r2SCAN+rVV10 predicts that gamma-molybdenum monocarbide ([0001], [11-20] shear strain component = +1.8%) has a DOS within ~0.2 eV of E_F of 0.197 states/eV per atom, a mean Fermi speed of 5.815 10⁵ m/s, an E(ε) − E(0) of 2.814 meV/atom and a τ of 4.856 GPa.
DFT (r2SCAN) predicts that HfAl2Si in I4/mmm has a DOS within ~0.2 eV of E_F of 0.348 states/eV per atom, a mean Fermi speed of 6.375 10⁵ m/s, a direction-averaged Drude plasma frequency of 5.255 eV, an in-plane Drude plasma frequency of 4.978 eV, a c-axis Drude plasma frequency of 5.768 eV and a bulk resistivity × MFP, directional mean of 12.85 10⁻¹⁶ Ω m².
DFT (PBEsol) gives CoAl4 in I4/m a DOS within ~0.2 eV of E_F of 0.475 states/eV per atom, a G_H of 42.78 GPa, a Young's modulus (Voigt–Reuss–Hill average) of 114.9 GPa, a C11 of 192.6 GPa, a C12 of 85.14 GPa and a C13 of 85.50 GPa.
DFT (r2SCAN) predicts that ZrTi2PtSi4 (zirconium titanium platinum silicide) in Pm, #6 ((001) in-plane biaxial strain of +1.6%) has a DOS within ~0.2 eV of E_F of 0.481 states/eV per atom, an E(ε) − E(0) of 5.589 meV/atom and a mean in-plane normal stress in the tension-positive convention of 3.441 GPa.
PBEsol+SOC gives LaAu2Si2 (lanthanum gold silicide) in P4/nmm, #129 a DOS within ~0.2 eV of E_F of 0.297 states/eV per atom.
hybrid DFT (HSE06) predicts that NiCrSb2 (nickel chromium antimonide) in P6_3/mmc, #194 (using the NiWSb2 cell parameters) has a DOS within ~0.2 eV of E_F of 0.414 states/eV per atom, a spin polarisation near the Fermi level of -15.46 % and a largest on-site spin moment of 3.793 μB.
As measured, unstrained P1 Se1 U1 (ZrSiS type, P4/nmm) has an ordered moment of 1.4 μB (for U). DFT (r2SCAN) gives P1 Se1 U1 in P4/nmm, #129 (ε_[001] = +1.6%, uniaxial) a DOS within ~0.2 eV of E_F of 0.840 states/eV per atom, a spin polarisation near the Fermi level of 84.60 %, a largest on-site spin moment of 2.426 μB, an E(ε) − E(0) of 1.195 meV/atom and an applied uniaxial stress (σ > 0 for tension) of 1.238 GPa.
DFT (PBEsol) predicts that FeB-type HfSi in Pnma (at 7.5 GPa) has a DOS within ~0.2 eV of E_F of 0.215 states/eV per atom.
DFT (PBEsol) predicts that Co2AuAl4 in Imm2 has a DOS within ~0.2 eV of E_F of 0.514 states/eV per atom, a G_H of 47.80 GPa, a Young's modulus (Voigt–Reuss–Hill average) of 129.1 GPa, a ν_H of 0.350, a polycrystalline longitudinal sound velocity of 5.285 km/s and a polycrystalline transverse sound velocity of 2.536 km/s.
MGGAC gives TaV2W3C3 (tantalum vanadium tungsten carbide) in P3m1, #156 (using the TaNb2W3C3 cell parameters) a DOS within ~0.2 eV of E_F of 0.432 states/eV per atom.
WC+SOC predicts that Fe4HfSi3 (iron hafnium silicide) in P4/mmm, #123 (remark: doubtful: the average over energy may be far from the value at the Fermi level itself, and can even change the other way) has a DOS within ~0.2 eV of E_F of 0.351 states/eV per atom.
DFT-LDA predicts that V2Ru in P-3m1 has a DOS within ~0.2 eV of E_F of 0.603 states/eV per atom.
rSCAN predicts that MoCuAl2 in P4/mmm (+2.4% biaxial strain in the (100) plane) has a DOS within ~0.2 eV of E_F of 0.605 states/eV per atom, a mean Fermi speed of 3.617 10⁵ m/s, an E(ε) − E(0) of 7.621 meV/atom and a mean in-plane normal stress in the tension-positive convention of 3.638 GPa.
DFT (r2SCAN) predicts that ordered Ta0.3Nb0.7 in C2/m, #12 (+1% biaxial (010) strain at constant perpendicular cell length) has a DOS within ~0.2 eV of E_F of 1.390 states/eV per atom, an E(ε) − E(0) of 4.400 meV/atom and a mean in-plane normal stress in the tension-positive convention of 3.740 GPa.
SOGGA gives the Ca-La-Ir compound CaLa2Ir in R3m, #160 (at a pressure of 4 GPa) a DOS within ~0.2 eV of E_F of 1.111 states/eV per atom and a mean Fermi speed of 2.719 10⁵ m/s.
mBEEF predicts that the Hg-Pt-Ga compound Hg2Pt2Ga in Immm, #71 has a DOS within ~0.2 eV of E_F of 0.343 states/eV per atom.
HSEsol predicts that the Nb-W compound NbW in Cmme, #67 has a DOS within ~0.2 eV of E_F of 0.571 states/eV per atom and a mean Fermi speed of 6.489 10⁵ m/s.
HISS predicts that α-titanium in P6_3/mmc, #194 (ε_[0001] = -1%, uniaxial) has a DOS within ~0.2 eV of E_F of 0.503 states/eV per atom and a mean Fermi speed of 4.588 10⁵ m/s.
DFT (r2SCAN) gives Cu1 K2 Na2 Pd1 S4 in Cm, #8 a DOS within ~0.2 eV of E_F of 0.269 states/eV per atom.
r2SCAN-L predicts that PtCu2Te6 (platinum copper telluride) in P-31m, #162 has a DOS within ~0.2 eV of E_F of 0.486 states/eV per atom.
DFT (r2SCAN) gives a (001) slab of La-Y-Sc compound La4Y4Sc in I4/mmm, #139 (slab thickness = 10.1 Å) a DOS within ~0.2 eV of E_F of 1.716 states/eV per atom.
vdW-DF-cx predicts that ordered Nb2CSe0.5S0.5Te in Cm, #8 (+1.5% biaxial (100) strain at constant perpendicular cell length) has a DOS within ~0.2 eV of E_F of 0.195 states/eV per atom.
DFT-LDA predicts that Sc2FeAlC (scandium iron aluminum carbide) in P4/mmm, #123 (at a pressure of 12 GPa) has a DOS within ~0.2 eV of E_F of 0.506 states/eV per atom.
rVV10 predicts that Hf1 S2 Se4 Ti2 in P3m1, #156 has a DOS within ~0.2 eV of E_F of 0.234 states/eV per atom, a G_H of 23.53 GPa, a Young's modulus (Voigt–Reuss–Hill average) of 58.50 GPa, a C11 of 115.0 GPa, a C12 of 27.16 GPa and a C13 of 14.17 GPa.